Formula  Space group  Functional  Result  measured
K2PaWO6  #225  r²SCAN  convex hull distance ΔE_hull 64 meV per atom; energy of cohesion 6.10 eV per atom; electronic density of states at the Fermi level N(E_F) 0.43 per eV per atom; bare linear specific-heat coefficient γ_b 10.0 mJ/(mol K²); ρ_calc 6.84 g cm⁻³; energy of formation including the spin-orbit interaction -2.801 eV per atom  -
Ca2MgGaN  #123  r²SCAN  convex hull distance ΔE_hull 101 meV per atom; energy of cohesion 3.34 eV per atom; electronic density of states at the Fermi level N(E_F) 0.56 per eV per atom; bare linear specific-heat coefficient γ_b 6.55 mJ/(mol K²); ρ_calc 3.08 g cm⁻³  -
B2 AuZn  -  r²SCAN  convex hull distance ΔE_hull 10 meV per atom; energy of cohesion 2.67 eV per atom; electronic density of states at the Fermi level N(E_F) 0.23 per eV per atom; bare linear specific-heat coefficient γ_b 1.08 mJ/(mol K²); ρ_calc 13.96 g cm⁻³; energy of formation including the spin-orbit interaction -0.229 eV per atom  formation enthalpy = -46.1 kJ/mol (298 K)
PuNi3-type YNi3  -  r²SCAN  convex hull distance ΔE_hull 0.0 meV per atom; energy of cohesion 4.87 eV per atom; electronic density of states at the Fermi level N(E_F) 0.72 per eV per atom; bare linear specific-heat coefficient γ_b 6.80 mJ/(mol K²); ρ_calc 7.79 g cm⁻³  -
D023-ZrGa3  I4/mmm  r²SCAN  convex hull distance ΔE_hull 0.0 meV per atom; energy of cohesion 4.07 eV per atom; electronic density of states at the Fermi level N(E_F) 0.21 per eV per atom; bare linear specific-heat coefficient γ_b 2.00 mJ/(mol K²); ρ_calc 7.32 g cm⁻³  ZrGa3 (tetragonal, I4/mmm): Sommerfeld coefficient = 2.5 mJ/(mol K²)
Ni5Si  #12  r²SCAN  convex hull distance ΔE_hull 38 meV per atom; energy of cohesion 4.91 eV per atom; electronic density of states at the Fermi level N(E_F) 0.86 per eV per atom; bare linear specific-heat coefficient γ_b 12.18 mJ/(mol K²); ρ_calc 8.52 g cm⁻³  -
RuCo4Ni5  #156  PBEsol+DMFT  γ_el 126.4 mJ/(mol K²)  -
CaPt4Al6  P-6m2  r²SCAN  convex hull distance ΔE_hull 28 meV per atom; energy of cohesion 5.25 eV per atom; electronic density of states at the Fermi level N(E_F) 0.41 per eV per atom; bare linear specific-heat coefficient γ_b 10.7 mJ/(mol K²); ρ_calc 8.87 g cm⁻³; energy of formation including the spin-orbit interaction -1.019 eV per atom  -
GdCoIn5  #123  PBEsol+DMFT  γ_el 5.866 mJ/(mol K²)  -
MnTa2S6  #12  r²SCAN+rVV10  vib. entropy (50 K) 20.7 J/(mol K); vib. entropy (100 K) 65.7 J/(mol K); vib. entropy (200 K) 160.2 J/(mol K); vib. entropy (298 K) 234.0 J/(mol K); vib. entropy (600 K) 379.8 J/(mol K); vib. entropy (1000 K) 492.3 J/(mol K)  -
Mn2ZnN  Cmcm  r²SCAN, harmonic  r2SCAN phonon entropy S_ph(298 K) 102.4 J/(mol K); r2SCAN wavenumber of the highest optical mode at Γ excluding the non-analytical term 559 cm-1; r2SCAN imaginary soft-mode frequency (most negative value, 0 if none) 0 cm-1; r2SCAN frequency of the lowest optical mode at Γ (negative values denote imaginary frequencies) 58 cm-1; mode-averaged phonon frequency ω_avg from the r2SCAN meta-GGA 258 cm-1; vibrational zero-point energy at the r²SCAN level 48.0 meV per atom  -
Ca4MgAu5  #123  r²SCAN  convex hull distance ΔE_hull 40 meV per atom; energy of cohesion 3.48 eV per atom; electronic density of states at the Fermi level N(E_F) 0.60 per eV per atom; bare linear specific-heat coefficient γ_b 14.2 mJ/(mol K²); ρ_calc 8.72 g cm⁻³; energy of formation including the spin-orbit interaction -0.772 eV per atom  -